We ran r2SCAN-L on AlB2GaN4 (Pm) and found that its volume of the conventional unit cell (8 atoms) is 66.08 Å³ and its volume per atom is 8.260 Å³.